{"formula": "AlPaBr6Cl2", "sg": "C2", "xc": "r²SCAN", "volume of the unit cell [Å³]": 725.2, "number of formula units Z": 2, "volume per atom [Å³]": 36.26}
{"formula": "CdTe", "xc": "GGA-PBEsol", "unit-cell volume [Å³]": 273.8, "number of formula units Z": 4}
{"formula": "CaMgPtGaO6", "sg": "R3", "xc": "r2SCAN+D3(BJ)-ATM", "volume of the unit cell (hexagonal axes, Z = 3) [Å³]": 324.7}
{"formula": "monoclinic Sr3PtN2S2", "sg": "Pm", "xc": "r²SCAN", "conventional cell volume (72 atoms) [Å³]": 1742}